Calculations on RbKBr₂ (Fm3̄m, cubic) with PBEsol yield a unit cell volume of 515.1 Å³ and a number of atoms in the cell of 16.